Calculated properties

Formula, Symmetry, System, Theory, Remark, Result
Ca2(C2O4)Cl2·2H2O, C2/m, H vacancy, r2SCAN with HSE06 band edges, -, unpaired-spin count for q = +1 0.00; unpaired-spin count for q = 0 1; unpaired-spin count for q = -1 0.00
monoclinic ZrO2, -, fluorine interstitial neighboring yttrium on the zirconium site, HSE06, Y_Zr–F_i can rearrange into a lower defect; F_i can rearrange into a lower defect, pair binding energy (isolated defects minus complex) for Y_Zr^- + F_i^- -> (Y_Zr–F_i)^2- 0.20 eV